We ran r²SCAN on LuNiZnSi2 (I-4m2) and found that its magnetic moment per formula unit is 0.00 μB.
We ran r2SCAN+U on trigonal LaCoRuO6 (P312) and found that its magnetic moment per formula unit is 2.00 μB.
When hexagonal BaMnO3 (barium manganite) (P6_3mc) is calculated with GGA-PBEsol (remark: other calculations of this phase find no net moment), the magnetic moment per formula unit is 3.00 μB.
When ReLi2Cl6 (R-3) is calculated with HSEsol (remark: not the ground state), the magnetic moment per formula unit is 3.00 μB.